First-principles data

Q: What does r2SCAN give for triclinic MnSc5Nb6O24 [#2]?
A: The theoretical VBM–CBM gap is 1.39 eV.

Task: estimate the r2SCAN result for monoclinic LiCaUN3 [#11].
Answer: theoretical VBM–CBM gap 1.42 eV

Q: What does N12 give for beta-cristobalite SiO2 [#122] (+4.5% shear, axes [110] and [001])?
A: The theoretical VBM–CBM gap is 6.17 eV.
Measurements on unstrained SiO2 (amorphous, fused silica) find a band gap of 9.0 eV (298 K).

Task: estimate the HSE06+D3(BJ) result for 3R-NbS2 [R3m] (at 4 GPa).
Answer: theoretical VBM–CBM gap 0.00 eV
Experiment gives NbS2 (2H, P63/mmc) at ambient pressure a band gap of 0 eV (a metal, no gap).